Compound; Symmetry; Method; Remark; Result
Cs3Er2Br9; R-3c; r2SCAN+rVV10; without LO-TO splitting; highest zone-center phonon 199 cm-1
SrCa2As2; P-3m1; r²SCAN; -; "density 3.435 g/cm³; mean distance to the nearest neighbour 2.994 Å; lattice constant a 4.817 Å; lattice constant c 7.640 Å; mean distance from the As site to its 7 nearest neighbours 3.119 Å"